DFT results

SnWSe$_{5}$ [P1] | r2SCAN+rVV10 | total magnetic moment per formula unit 0.00 μB
Bi$_{3}$Te$_{4}$ [R-3m] | r2SCAN+rVV10 | total magnetic moment per formula unit 0.00 μB
Nd$_{4}$B$_{4}$C$_{4}$TeSe$_{2}$ [Cmce] | r2SCAN+rVV10 (remark: 4f moments left out) | total magnetic moment per formula unit 0.00 μB
Zr3ON [R-3] | r2SCAN | total magnetic moment per formula unit 0.00 μB
CrTiN$_{2}$ [P4/mmm] | PW91 (remark: other calculations of this phase find no net moment) | total magnetic moment per formula unit 2.39 μB
SrCoF$_{4}$ [I4/mcm] | r2SCAN+U | total magnetic moment per formula unit 0.00 μB
BaSrCuSi$_{2}$O$_{7}$ [P2$_{1}$] | r2SCAN-L (remark: another spin order may be lower) | total magnetic moment per formula unit 1.00 μB
RbKLi$_{2}$Cl$_{4}$ [I-4] | r2SCAN+rVV10 | total magnetic moment per formula unit 0.00 μB
Sr6YGa(BO3)6 [R-3] | r2SCAN | total magnetic moment per formula unit 0.00 μB
EuSrSb$_{2}$As$_{2}$ [Pm] | PBEsol (remark: another spin order may be lower) | total magnetic moment per formula unit 6.70 μB
MnFe$_{2}$PdNi$_{8}$ [Pmmm] | PBE (remark: another spin order may be lower) | total magnetic moment per formula unit 14.34 μB
PtZn$_{15}$Sn$_{16}$Sb$_{32}$ [P-4] | HSEsol | total magnetic moment per formula unit 0.00 μB
2H-tungsten diselenide [P6$_{3}$/mmc] | r2SCAN+rVV10 | total magnetic moment per formula unit 0.00 μB
La4Pt2Bi [I-42d] | r2SCAN+rVV10 | total magnetic moment per formula unit 0.00 μB
Ru2Co11NiZn2 [I4/mmm] | SOGGA11 (remark: another spin order may be lower) | total magnetic moment per formula unit 10.25 μB
Th3C2Cl [P63/mmc] | r2SCAN | total magnetic moment per formula unit 0.00 μB
AlB2-type manganese diboride | vdW-DF-cx (remark: in its own antiferromagnetic order) | total magnetic moment per formula unit 0.00 μB
DyV$_{8}$O$_{12}$ [I4$_{1}$/amd] | r2SCAN+U (remark: 4f moments left out) | total magnetic moment per formula unit 0.00 μB
palladium silicide [P-62m] | r2SCAN+D3 | total magnetic moment per formula unit 0.00 μB
RhGeF$_{6}$ [P-1] | r2SCAN | total magnetic moment per formula unit 1.00 μB
Ga$_{5}$Si [Pmma] | r2SCAN | total magnetic moment per formula unit 0.00 μB
Pu$_{4}$As$_{3}$P [Pm-3m] | TM (remark: another spin order may be lower) | total magnetic moment per formula unit 19.93 μB
magnesium hexafluorogermanate [R-3] | r2SCAN | total magnetic moment per formula unit 0.00 μB
α-MnMoO4-type chromium vanadate [C2/m] | r2SCAN+U | total magnetic moment per formula unit 0.00 μB
BaSn$_{2}$As$_{2}$ [P-3m1] | r2SCAN | total magnetic moment per formula unit 0.00 μB
RhTa13O34 [P1] | r2SCAN+rVV10 | total magnetic moment per formula unit 0.00 μB
Li5TiP3 [C2/c] | r2SCANh | total magnetic moment per formula unit 0.00 μB
LiSrP [P-6m2] | LAK | total magnetic moment per formula unit 0.00 μB
ThPt$_{4}$Ga$_{6}$ [P-6m2] | r2SCAN | total magnetic moment per formula unit 0.00 μB
EuPdGe [P2$_{1}$/c] | r2SCAN | total magnetic moment per formula unit 0.00 μB
CaGa4 [C2/m] | r2SCAN | total magnetic moment per formula unit 0.00 μB
manganese disulfide [Fmm2] | rev-vdW-DF2 (remark: doubtful: it relaxed to a cell whose proportions differ from the given one's by over 8%; another spin order may be lower) | total magnetic moment per formula unit 1.02 μB